Formula	Space group	Case	Method	Remark	Result
wurtzite CdSe	P63mc	Se on Cd's site	DD-RSH-CAM	further charges may be stable	ZPL position for electron capture by a center of charge +1 1.38 eV; reorganization energy for electron capture by the q = +1 defect 0.61 eV; average vibrational quantum for electron capture by a centre of charge +1 20 meV; Huang–Rhys factor S (lower bound, electron capture, q = +1) 29.8; classical energy barrier to non-radiative electron capture by the defect in charge state +1 0.25 eV; PL peak position for radiative electron capture by the +1 charge state 0.78 eV
AlZnCuAu	P4mm	-	PET-OMat-S (machine-learned potential)	-	isotropic shear modulus μ (Hill approximation) 22.14 GPa; aggregate Young's modulus Y (VRH) 62.29 GPa; elastic stiffness coefficient c11 112.3 GPa; elastic stiffness coefficient c12 106.7 GPa; elastic stiffness coefficient c13 107.2 GPa; elastic stiffness coefficient c33 157.8 GPa
CuAgSr2O4	P4/mmm	300 K	r2SCAN	-	median mean free path of heat carriers 10 nm; median speed of heat-carrying phonons 2.8 km s⁻¹; median relaxation time τ of the heat carriers 4.2 ps
Ga15Ir16Os16Ti16Ge	I-42m	-	r2SCAN	-	average volume per atom 14.2 Å³/atom
CaNiPd	Imma	-	MS-PBEl	-	density of states within about 0.2 eV of the Fermi energy 0.762 states/eV per atom
Ag2PdIrBa6	R3	-	r2SCAN	-	N(E_F) 0.74 per eV per atom
Mn3Cs2Te4	Ibam	-	HSE06	-	calculated bandgap 2.82 eV
holmium tantalate	P2/c	300 K	r2SCAN	-	grain-interior phonon thermal conductivity parallel to a at 100 nm grain size 5.1 W/mK; phonon thermal conductivity in the b direction inside one 100 nm grain 3.6 W/mK; single-grain lattice thermal conductivity κ_l (c axis, 100 nm grain) 5.3 W/mK
SmNdO2Cl2	P4mm	-	r2SCAN	-	formation energy -3.41 eV/atom
Ba3Ga2Ge3	Cmcm	-	r2SCAN	-	volume-normalized absorption cross section of a small nanosphere in water (400–700 nm) 11 μm²/μm³; volume-normalized absorption cross section of a small nanosphere in water (700–1350 nm) 4.1 μm²/μm³
europium/zinc oxide (10-10) interface	-	-	r2SCAN with HSE06 band edges	this method failed its lab check	n-type SBH -0.18 eV; p-type SBH 2.68 eV
NbS2Cl2	C2/m	r2SCAN+rVV10 optimized structure	QSGW	-	calculated min. direct gap 3.38 eV
In5Pt2Hf4	P2/m	biaxial ε_∥ = -1.5%, (001) plane	PBEsol	-	density of states within about 0.4 eV of the Fermi energy 0.532 states/eV per atom; E_strain 3.854 meV/atom; average in-plane normal stress (+ tensile, − compressive) -1.933 GPa
GaSr2BaO	P4/mmm	-	r2SCAN+rVV10	-	density ρ 4.69 g/cm^3
AlMg16La2	R3m	-	r2SCAN	-	shear elastic modulus 34.6 GPa; E-modulus 81.1 GPa; Poisson's ratio 0.17; density ρ 2.50 g/cm^3; incompressibility K 41.2 GPa; universal anisotropy index (5G_V/G_R + K_V/K_R − 6) 0.04
MgZnAl	P-62m	-	r2SCAN	-	interband part of Im ε(ω) at a photon energy of 3 eV 12; interband part of Im ε(ω) at a photon energy of 5 eV 2.2